DFT results

- zinc-blende OZn, substitutional bromine impurity at the oxygen site, 1 out of 16: DFT-r2SCAN a-axis lattice constant 4.640 angstrom, doped-site bond distance d_avg, averaged over the 4 nearest neighbours 2.496 angstrom, relative variation of the volume per atom 5.203 %